Calculated properties

Calculations on Be3Cu5S6Se2 in P3m1 with r2SCAN meta-GGA yield an energy of formation of -0.57 eV per atom.
With r²SCAN+rVV10, we obtain for monoclinic Na2CrHf2Te6 in C2/m an energy of formation of -0.90 eV per atom.
Calculations on Ba2Ni2Ga in C2/c with r2SCAN meta-GGA yield an energy of formation of -0.13 eV per atom.
Calculations on trigonal AuPd2AgSn2 in P3m1 with DFT (PBEsol) yield an energy of formation of -0.27 eV per atom.
With r2SCAN meta-GGA, we obtain for orthorhombic Ti3P2 in Pnma an energy of formation of -1.27 eV per atom.
Calculations on triclinic KSbSe2 in P-1 with vdW-DF2 yield an energy of formation of -0.77 eV per atom.
Calculations on rhombohedral BaCaSbI in R-3m with r²SCAN+rVV10 yield an energy of formation of -1.55 eV per atom.
With PET-OMAD-S (machine-learned potential), we obtain for rhombohedral Mg2AuN in R3m an energy of formation of -0.61 eV per atom.
With AM05, we obtain for trigonal HfZrCN in P3m1 (remark: doubtful: it includes the strain energy of another functional's geometry) an energy of formation of -1.40 eV per atom.
Calculations on tetragonal Co2CrSe4 in P-42m with rVV10 yield an energy of formation of -0.25 eV per atom.
Calculations on tetragonal CaCoCH in P4/nmm with r2SCAN meta-GGA yield an energy of formation of -0.25 eV per atom.
Calculations on trigonal Zn8S5Te3 in P3m1 with DFT (PBEsol) yield an energy of formation of -0.60 eV per atom.
Calculations on tetragonal Y6In3O2 in I4/mmm with r2SCAN meta-GGA yield an energy of formation of -1.49 eV per atom.
With r²SCAN+rVV10, we obtain for Ru3Se5F2 in P21 an energy of formation of -0.85 eV per atom.
With r2SCAN meta-GGA, we obtain for Sc2FeAl4Si2 in I4/mmm an energy of formation of -0.48 eV per atom.
With r2SCAN meta-GGA, we obtain for orthorhombic Li2CdCl2Br2 in Cmmm an energy of formation of -1.65 eV per atom.
Calculations on tetragonal Sc2AuTl in P4/mmm with TM (remark: doubtful: it includes the strain energy of another functional's geometry) yield an energy of formation of -0.53 eV per atom.
With r2SCAN meta-GGA, we obtain for monoclinic Fe2CoZnC in C2/m an energy of formation of 0.11 eV per atom.
Calculations on tetragonal Rb4Ru2OCl10 in I4/mmm with r²SCAN+rVV10 yield an energy of formation of -1.62 eV per atom.
With r2SCAN meta-GGA, we obtain for Sr2ZnPBi in P21/m an energy of formation of -1.00 eV per atom.
With r2SCAN meta-GGA, we obtain for rhombohedral HfZr2O6 in R-3m an energy of formation of -3.50 eV per atom.
Calculations on rhombohedral Zn4SSe2Te in R3m with HSE06 hybrid DFT yield an energy of formation of -0.80 eV per atom.
Calculations on trigonal CoGe4 in P3_121 with r2SCAN meta-GGA yield an energy of formation of 0.10 eV per atom.
With HSE06 hybrid DFT, we obtain for Zr4Ti4CuAg3 in I4mm an energy of formation of -0.04 eV per atom.